magnetoplumbite-type SrM by PBE0 -> net magnetic moment 20.00 μB per formula unit
NaB2CN (space group Pmc21) by DFT (r2SCAN) -> net magnetic moment 0.00 μB per formula unit